Simulation summary

formula & space group & case & theory & remark & result \\
\hline
CsO4Tc & Pnma, #62 & - & r²SCAN & - & mean Bader effective charge QB of Cs 0.93 e; mean Bader effective charge QB of Tc 2.59 e; mean Bader effective charge QB of O -0.88 e \\
SSc4Te5 & C2/m, #12 & - & r2SCAN+rVV10 & - & N(EF) 0.19 per eV per atom \\
CuS3TlZr & Cmcm, #63 & electrons & r2SCAN+SOC & The undoped crystal's own electrons and holes change the coefficient by 10 μV/K or more up to 10¹⁹ per cm³ at 900 K, and the second set's often at heavier doping and lower temperature too. Those values hang on the gap, and on giving electrons and holes the same relaxation time. r2SCAN usually makes a gap too narrow & Seebeck coefficient α for a doping density of 1e+18/cm³ at 600 K -678 μV K⁻¹; Seebeck coefficient α for a doping density of 1e+19/cm³ at 600 K -483 μV K⁻¹; Seebeck coefficient α for a doping density of 1e+20/cm³ at 600 K -288 μV K⁻¹; Seebeck coefficient α for a doping density of 1e+21/cm³ at 600 K -107 μV K⁻¹ \\
Cd2K2O6Po & C2/m, #12 & - & r²SCAN & - & principal EFG component Vzz at the Po site 6.27 ×10²¹ V/m²; Po quadrupolar asymmetry parameter ηQ 0.40 \\
NiSiTa & P2_1/m, #11 & - & r²SCAN & - & real part of the relative permittivity at 633 nm 8.4; Im(ε) at 633 nm 21 \\
rock salt NSc & Fm-3m, #225 & (100) surface, terminated by NSc over NSc, from the bulk band edges & HSE06 & - & surface electron affinity (EA) 3.18 eV \\
LiNa2Se4V & I-42m, #121 & - & PET-OMat-S+D3(BJ) (machine-learned potential) & without LO-TO splitting & highest Γ-point phonon frequency 367 cm⁻¹ \\
As2BaIn4P2Sr3 & I4mm, #107 & 1/1 SL & HSE06 & - & average volume per atom 31.2 Å^3/atom \\
CrO6TiW & P4_2nm, #102 & - & r2SCAN+U & - & μ_0M_s 0.49 T \\
Ni2Pt8V & C2/m, #12 & - & r2SCAN+SOC & - & V orbital magnetic moment (spin quantization axis along b) 0.062 μB \\
AsHfMo & P31m, #157 & Ge substitutional on As (9-fold site), 1 in every 9 substituted & HSE06 & - & density of electronic states g(E) within roughly 0.4 eV on either side of the Fermi level 0.389 states/eV per atom \\
Mg2HgTe3 & P3m1 & - & r²SCAN & - & density 5.10 g/cm³; formation energy ΔEcp relative to the most competing phases 8 meV/atom; cohesive energy per atom 2.55 eV per atom \\